Calculated properties

Mo(Se0.111S0.889)2 (P6_3/mmc), configurationally random alloy; HSE06; calculated E_g (with SOC): 1.47 eV; smallest direct gap among the calculated k-points: 2.13 eV; calculated bowing constant of the band gap: 0.02 eV
C2HfZr2 (Immm); r2SCAN; calculated E_g (with SOC): 0.00 eV
Al2HfPd9 (P4/mmm); r2SCAN; calculated E_g (with SOC): 0.00 eV
MoV6W5 (Immm); r2SCAN; calculated E_g (with SOC): 0.00 eV
NiPdRhTa (Pmmm); r2SCAN; calculated E_g (with SOC): 0.00 eV
TiSn9O20 (C2/m); HSE06; calculated E_g (with SOC): 3.27 eV
As3GeTe3Y8 (R-3m); r2SCAN+rVV10; calculated E_g (with SOC): 0.00 eV
CrTe2 (P6_3mc); r2SCAN+rVV10; calculated E_g (with SOC): 0.00 eV
IrMoSiV (F-43m); HSE06; calculated E_g (with SOC): 0.00 eV
MnNb2Ta2 (I4/mmm); r2SCAN; calculated E_g (with SOC): 0.00 eV
STeTi (P3m1); HSE06; calculated E_g (with SOC): 0.00 eV
Ba4FeO30Ta10 (Imm2); HSE06; calculated E_g (with SOC): 2.59 eV
ZrPdSn (Pnma); HSE06; calculated E_g (with SOC): 0.00 eV
CaIrSi2Tc (I-4m2); r2SCAN; calculated E_g (with SOC): 0.00 eV
BiInPd4 (C2/m); r2SCAN; calculated E_g (with SOC): 0.00 eV
BaIrO6Rh (P312); r2SCAN; calculated E_g (with SOC): 0.00 eV